## rhombohedral InGaMgO4 (R3m, No. 160)
CHGNet 0.3.0 (machine-learned potential) results
unit-cell volume (hexagonal axes, Z = 3): 254.9 Å³
volume per atom: 12.14 Å³

## cubic Hf4BN3 (Pm-3m, No. 221)
r2SCAN+SOC results
unit-cell volume: 96.59 Å³
number of atoms in the cell: 8